Crystal & Space group & Method & Unit-cell volume [Å³] & Number of atoms in the cell \\
\hline
cubic BaPtAs & - & PET-OMAD-S (machine-learned potential) & 302.7 & 12 \\
half-Heusler LuPtBi & F-43m, #216 & SCAN & 283.2 & 12 \\